With r2SCAN meta-GGA, we obtain for Pr 3d core electrons in Pr2Ru3Ge5 (P4/mnc) (reference: fcc praseodymium, in space group 225) a core-level shift of 0.19 eV, an initial-state CLS of -0.30 eV and a screening correction to the initial-state core-level shift of 0.50 eV.